Computed values

Crystal  Symmetry  Method  Result
YOF  Pnma  r²SCAN  n-type DOS effective mass 0.57 m₀; effective density of states at the conduction band edge at 300 K 1.1e+19 cm⁻³; energy distance from the lowest conduction band to the next 0.45 eV; hole effective mass m_p* 2.3 m₀; density of states effective mass of holes 4.3 m₀; hole effective density of states (Nv) at 300 K 2.2e+20 cm⁻³
monoclinic K₂CdZrSe₄  P2/m  r2SCAN+rVV10  n-type DOS effective mass 1.3 m₀; effective density of states at the conduction band edge at 300 K 3.7e+19 cm⁻³; energy distance from the lowest conduction band to the next 0.74 eV; hole effective mass m_p* 0.57 m₀; density of states effective mass of holes 0.94 m₀; hole effective density of states (Nv) at 300 K 2.3e+19 cm⁻³
SrFeF5  Immm  r2SCAN+U  n-type DOS effective mass 38 m₀; effective density of states at the conduction band edge at 300 K 5.8e+21 cm⁻³; energy offset of the next same-spin conduction band 0.11 eV; hole effective mass m_p* 2.4 m₀; density of states effective mass of holes 10 m₀; hole effective density of states (Nv) at 300 K 8.4e+20 cm⁻³
trigonal RbInSiO₄  P31c  r²SCAN  n-type DOS effective mass 0.49 m₀; effective density of states at the conduction band edge at 300 K 8.5e+18 cm⁻³; energy distance from the lowest conduction band to the next 1.18 eV; hole effective mass m_p* 6.0 m₀; density of states effective mass of holes 8.6 m₀; hole effective density of states (Nv) at 300 K 6.3e+20 cm⁻³
rhombohedral AgHg₂I  R3m  r2SCAN+rVV10  n-type DOS effective mass 2.4 m₀; effective density of states at the conduction band edge at 300 K 9.2e+19 cm⁻³; energy distance from the lowest conduction band to the next 0.93 eV; hole effective mass m_p* 0.20 m₀; density of states effective mass of holes 0.22 m₀; hole effective density of states (Nv) at 300 K 2.6e+18 cm⁻³
rhombohedral MnCr₂SnO₆  R3  r2SCAN+U  n-type DOS effective mass 3.2 m₀; effective density of states at the conduction band edge at 300 K 1.4e+20 cm⁻³; energy offset of the next same-spin conduction band 0.25 eV; energy of the opposite-spin conduction band minimum above the CBM 0.22 eV; hole effective mass m_p* 5.6 m₀; density of states effective mass of holes 8.3 m₀
GaGeO3  P-31m  r²SCAN  n-type DOS effective mass 0.30 m₀; effective density of states at the conduction band edge at 300 K 4.1e+18 cm⁻³; energy distance from the lowest conduction band to the next 3.14 eV; hole effective mass m_p* 0.94 m₀; density of states effective mass of holes 1.9 m₀; hole effective density of states (Nv) at 300 K 6.5e+19 cm⁻³
monoclinic C₅H₈N₂  P2₁/c  r2SCAN+rVV10  n-type DOS effective mass 9.3 m₀; effective density of states at the conduction band edge at 300 K 7.1e+20 cm⁻³; energy distance from the lowest conduction band to the next 0.00 eV; hole effective mass m_p* 5.7 m₀; density of states effective mass of holes 7.3 m₀; hole effective density of states (Nv) at 300 K 4.9e+20 cm⁻³
monoclinic Na₂Ti₉O₁₉  C2/m  r²SCAN  n-type DOS effective mass 3.1 m₀; effective density of states at the conduction band edge at 300 K 1.4e+20 cm⁻³; energy distance from the lowest conduction band to the next 0.05 eV; hole effective mass m_p* 7.2 m₀; density of states effective mass of holes 8.9 m₀; hole effective density of states (Nv) at 300 K 6.7e+20 cm⁻³
monoclinic Yb(IO₃)₃  P2₁/c  r²SCAN  n-type DOS effective mass 26 m₀; effective density of states at the conduction band edge at 300 K 3.4e+21 cm⁻³; energy offset of the next same-spin conduction band 0.00 eV; hole effective mass m_p* 11 m₀; m_h* (∥ layers) 14 m₀; density of states effective mass of holes 6.0 m₀
cubic K₃P₆N₁₁  P4₁32  r²SCAN  n-type DOS effective mass 0.66 m₀; effective density of states at the conduction band edge at 300 K 1.4e+19 cm⁻³; energy distance from the lowest conduction band to the next 0.50 eV; hole effective mass m_p* 2.0 m₀; density of states effective mass of holes 1.8 m₀; hole effective density of states (Nv) at 300 K 6e+19 cm⁻³
La3InO6  Cmc21  r²SCAN  n-type DOS effective mass 0.58 m₀; effective density of states at the conduction band edge at 300 K 1.1e+19 cm⁻³; energy distance from the lowest conduction band to the next 1.26 eV; hole effective mass m_p* 4.3 m₀; density of states effective mass of holes 8.3 m₀; hole effective density of states (Nv) at 300 K 6e+20 cm⁻³
NiH6I2  C2/m  r2SCAN+rVV10  n-type DOS effective mass 8.4 m₀; effective density of states at the conduction band edge at 300 K 6.1e+20 cm⁻³; energy distance from the lowest conduction band to the next 3.57 eV; hole effective mass m_p* 5.0 m₀; density of states effective mass of holes 9.1 m₀; hole effective density of states (Nv) at 300 K 6.9e+20 cm⁻³
tetragonal CaGd₂S₂F₄  I4/mmm  r²SCAN  n-type DOS effective mass 0.75 m₀; effective density of states at the conduction band edge at 300 K 1.6e+19 cm⁻³; energy offset of the next same-spin conduction band 0.47 eV; hole effective mass m_p* 0.71 m₀; density of states effective mass of holes 2.6 m₀; hole effective density of states (Nv) at 300 K 1.1e+20 cm⁻³
Mg6ZnCoO8  P4/mmm  r2SCAN+U  n-type DOS effective mass 20 m₀; effective density of states at the conduction band edge at 300 K 2.2e+21 cm⁻³; energy offset of the next same-spin conduction band 0.23 eV; hole effective mass m_p* 4.1 m₀; density of states effective mass of holes 5.7 m₀; hole effective density of states (Nv) at 300 K 3.5e+20 cm⁻³
orthorhombic Ag₂MnSnTe₄  Pmn2₁  r2SCAN+rVV10  n-type DOS effective mass 0.23 m₀; effective density of states at the conduction band edge at 300 K 2.7e+18 cm⁻³; energy offset of the next same-spin conduction band 0.15 eV; hole effective mass m_p* 0.73 m₀; density of states effective mass of holes 1.1 m₀; hole effective density of states (Nv) at 300 K 3e+19 cm⁻³
Ca2AlGeAs  P21/m  r²SCAN  n-type DOS effective mass 0.45 m₀; effective density of states at the conduction band edge at 300 K 7.5e+18 cm⁻³; energy distance from the lowest conduction band to the next 0.95 eV; hole effective mass m_p* 0.27 m₀; density of states effective mass of holes 0.55 m₀; hole effective density of states (Nv) at 300 K 1e+19 cm⁻³
monoclinic AgAlSeS  Cc  r²SCAN  n-type DOS effective mass 0.21 m₀; effective density of states at the conduction band edge at 300 K 2.3e+18 cm⁻³; energy distance from the lowest conduction band to the next 0.81 eV; hole effective mass m_p* 1.5 m₀; density of states effective mass of holes 2.4 m₀; hole effective density of states (Nv) at 300 K 9.2e+19 cm⁻³
monoclinic Co₃Ti(PO₄)₄  Pm  r2SCAN+U  n-type DOS effective mass 10 m₀; effective density of states at the conduction band edge at 300 K 8.5e+20 cm⁻³; energy offset of the next same-spin conduction band 0.00 eV; hole effective mass m_p* 18 m₀; density of states effective mass of holes 8.5 m₀; hole effective density of states (Nv) at 300 K 6.2e+20 cm⁻³
monoclinic KLa(CO₃)₂  C2/c  r²SCAN  n-type DOS effective mass 6.0 m₀; effective density of states at the conduction band edge at 300 K 3.7e+20 cm⁻³; energy distance from the lowest conduction band to the next 0.08 eV; hole effective mass m_p* 5.3 m₀; density of states effective mass of holes 5.5 m₀; hole effective density of states (Nv) at 300 K 3.2e+20 cm⁻³
rhombohedral Tb₇MnI₁₂  R3̄  r2SCAN+rVV10  n-type DOS effective mass 5.7 m₀; effective density of states at the conduction band edge at 300 K 3.4e+20 cm⁻³; energy offset of the next same-spin conduction band 0.08 eV; hole effective mass m_p* 3.4 m₀; density of states effective mass of holes 7.7 m₀; hole effective density of states (Nv) at 300 K 5.3e+20 cm⁻³
orthorhombic Ho₃GaS₆  Cmc2₁  r²SCAN  n-type DOS effective mass 2.4 m₀; effective density of states at the conduction band edge at 300 K 9.2e+19 cm⁻³; energy distance from the lowest conduction band to the next 0.00 eV; hole effective mass m_p* 0.78 m₀; density of states effective mass of holes 1.6 m₀; hole effective density of states (Nv) at 300 K 5.2e+19 cm⁻³
orthorhombic RbPu₂F₇  Cmmm  r²SCAN  n-type DOS effective mass 15 m₀; effective density of states at the conduction band edge at 300 K 1.5e+21 cm⁻³; energy offset of the next same-spin conduction band 0.00 eV; energy of the opposite-spin conduction band minimum above the CBM 1.08 eV; hole effective mass m_p* 41 m₀; density of states effective mass of holes 24 m₀
monoclinic Na₂CuBr₄  C2/m  r2SCAN+rVV10  n-type DOS effective mass 6.4 m₀; effective density of states at the conduction band edge at 300 K 4.1e+20 cm⁻³; energy offset of the next same-spin conduction band 3.78 eV; hole effective mass m_p* 4.2 m₀; density of states effective mass of holes 3.5 m₀; hole effective density of states (Nv) at 300 K 1.6e+20 cm⁻³
monoclinic Cs₄PbO₄  P2₁/c  r2SCAN+rVV10  n-type DOS effective mass 0.53 m₀; effective density of states at the conduction band edge at 300 K 9.7e+18 cm⁻³; energy distance from the lowest conduction band to the next 0.15 eV; hole effective mass m_p* 4.9 m₀; density of states effective mass of holes 5.1 m₀; hole effective density of states (Nv) at 300 K 2.9e+20 cm⁻³
rhombohedral BiMg₂RhO₆  R3  r²SCAN  n-type DOS effective mass 0.34 m₀; effective density of states at the conduction band edge at 300 K 5.1e+18 cm⁻³; energy distance from the lowest conduction band to the next 2.76 eV; hole effective mass m_p* 3.6 m₀; density of states effective mass of holes 8.9 m₀; hole effective density of states (Nv) at 300 K 6.7e+20 cm⁻³
CsRbHfO3  C2/c  r²SCAN  n-type DOS effective mass 0.44 m₀; effective density of states at the conduction band edge at 300 K 7.2e+18 cm⁻³; energy distance from the lowest conduction band to the next 1.17 eV; hole effective mass m_p* 3.2 m₀; density of states effective mass of holes 5.3 m₀; hole effective density of states (Nv) at 300 K 3.1e+20 cm⁻³
triclinic C₂₄H₂₈N₄O₄  P1̄  r2SCAN+rVV10  n-type DOS effective mass 13 m₀; effective density of states at the conduction band edge at 300 K 1.2e+21 cm⁻³; energy distance from the lowest conduction band to the next 0.14 eV; hole effective mass m_p* 15 m₀; density of states effective mass of holes 9.4 m₀; hole effective density of states (Nv) at 300 K 7.2e+20 cm⁻³
cubic CeFeF₆  Fm3̄m  r2SCAN+U  n-type DOS effective mass 19 m₀; effective density of states at the conduction band edge at 300 K 2e+21 cm⁻³; energy offset of the next same-spin conduction band 0.00 eV; energy of the opposite-spin conduction band minimum above the CBM 1.88 eV; density of states effective mass of holes 38 m₀; hole effective density of states (Nv) at 300 K 5.9e+21 cm⁻³
monoclinic C₇H₅Cl₂NS  P2₁/c  r2SCAN+rVV10  n-type DOS effective mass 5.1 m₀; effective density of states at the conduction band edge at 300 K 2.9e+20 cm⁻³; energy distance from the lowest conduction band to the next 0.00 eV; hole effective mass m_p* 6.2 m₀; density of states effective mass of holes 7.6 m₀; hole effective density of states (Nv) at 300 K 5.2e+20 cm⁻³
orthorhombic Re₂O₃(PO₄)₂  Pnma  r²SCAN  n-type DOS effective mass 5.7 m₀; effective density of states at the conduction band edge at 300 K 3.4e+20 cm⁻³; energy offset of the next same-spin conduction band 0.00 eV; energy of the opposite-spin conduction band minimum above the CBM 0.00 eV; hole effective mass m_p* 1.8 m₀; density of states effective mass of holes 1.4 m₀
Li4P2O7  P21/c  r²SCAN  n-type DOS effective mass 0.61 m₀; effective density of states at the conduction band edge at 300 K 1.2e+19 cm⁻³; energy distance from the lowest conduction band to the next 0.57 eV; hole effective mass m_p* 17 m₀; density of states effective mass of holes 16 m₀; hole effective density of states (Nv) at 300 K 1.5e+21 cm⁻³